Calculated properties

formula, symmetry, functional, result
Y3PtTe, "P21/m, no. 11", r2SCAN+rVV10, mean Bader atomic volume of yttrium 19.6 Å^3; mean Bader atomic volume of platinum 36.7 Å^3; mean Bader atomic volume of tellurium 41.2 Å^3
CaAg2PuS4, "I-4m2, no. 119", r2SCAN meta-GGA, mean Bader atomic volume of silver 19.6 Å^3; mean Bader atomic volume of calcium 12.6 Å^3; mean Bader atomic volume of plutonium 19.0 Å^3; mean Bader atomic volume of sulfur 25.8 Å^3
Li3Ca2RuO6, "C2/m, no. 12", r2SCAN meta-GGA, mean Bader atomic volume of lithium 3.3 Å^3; mean Bader atomic volume of calcium 11.3 Å^3; mean Bader atomic volume of ruthenium 9.9 Å^3; mean Bader atomic volume of oxygen 15.2 Å^3
SrIrZn2, R3m, r2SCAN meta-GGA, mean Bader atomic volume of strontium 21.3 Å^3; mean Bader atomic volume of iridium 30.0 Å^3; mean Bader atomic volume of zinc 18.5 Å^3
Hf6CuBi2, "P-62m, no. 189", r2SCAN meta-GGA, mean Bader atomic volume of hafnium 18.7 Å^3; mean Bader atomic volume of copper 19.9 Å^3; mean Bader atomic volume of bismuth 31.1 Å^3
La2Ir3CuGa4, "P-4m2, no. 115", r2SCAN meta-GGA, mean Bader atomic volume of lanthanum 20.9 Å^3; mean Bader atomic volume of iridium 24.7 Å^3; mean Bader atomic volume of copper 15.1 Å^3; mean Bader atomic volume of gallium 14.4 Å^3
Sc2Zn16Si, "R3m, no. 160", r2SCAN meta-GGA, mean Bader atomic volume of scandium 12.7 Å^3; mean Bader atomic volume of zinc 15.0 Å^3; mean Bader atomic volume of silicon 19.3 Å^3
HfTi3O8, "P-1, no. 2", r2SCAN meta-GGA, mean Bader atomic volume of hafnium 9.6 Å^3; mean Bader atomic volume of titanium 7.0 Å^3; mean Bader atomic volume of oxygen 11.5 Å^3